DFT results

AlInN2(100) (Pmc21) [wurtzite (11-20)]/ZrSe3(001) (P21/m) | r2SCAN+rVV10 with HSE06 band edges | VBO (film − the substrate): 0.31 eV | CBO (film − the substrate): 1.88 eV
GeSb2Te4(0001) (R-3m)/MoS2(0001) (P63/mmc) | r2SCAN+rVV10 with HSE06 band edges | VBO (film − the substrate): 1.00 eV
Fm-3m ScN(100) on Pmn21 Cu2HgSiS4(110) | r2SCAN+rVV10 with HSE06 band edges | VBO (film − the substrate): 0.26 eV | CBO (film − the substrate): -0.45 eV
B(01-12) (R-3m)/InSe(0001) (P-6m2) | r2SCAN+rVV10 with HSE06 band edges | VBO (film − the substrate): 0.53 eV | CBO (film − the substrate): 1.49 eV
InP(110) (F-43m)/Bi2O2Se(103) (I4/mmm) | r2SCAN+rVV10 with HSE06 band edges | VBO (film − the substrate): 0.18 eV
MgGeP2(001) (I-42d)/BeTe(100) (F-43m), fit 2 | r2SCAN+rVV10 (remark: not checked against measurements) | VBO (film − the substrate): -0.76 eV | CBO (film − the substrate): -1.11 eV
ZnGa2O4(111) (Fd-3m)/BiNbO4(010) (Pnna) | r2SCAN+rVV10 with HSE06 band edges | VBO (film − the substrate): -0.21 eV
ZnO(10-10) (P63mc)/ZrO2(001) (P42/nmc) | r2SCAN+rVV10 with HSE06 band edges | VBO (film − the substrate): 1.36 eV | CBO (film − the substrate): -1.81 eV
LaVO4(010) (P21/c)/InGaP2(112) (P-4m2) [zincblende (110)] | r2SCAN+rVV10 with HSE06 band edges | VBO (film − the substrate): -3.46 eV | CBO (film − the substrate): -0.13 eV
BaHCl(001) (P4/nmm)/Ge(100) (Fd-3m) | r2SCAN+rVV10 with HSE06 band edges | VBO (film − the substrate): -2.66 eV | CBO (film − the substrate): 1.10 eV
I-42d CdSiAs2(110) on P-4m2 HgCdTe2(100) [zincblende (110)] | r2SCAN+rVV10 with HSE06 band edges | VBO (film − the substrate): -0.0169 eV | CBO (film − the substrate): 1.00 eV
CaMg2Sb2(0001) (P-3m1)/Al2O3(01-12) (R-3c), fit 3 | r2SCAN+rVV10 with HSE06 band edges | VBO (film − the substrate): 4.54 eV | CBO (film − the substrate): -2.48 eV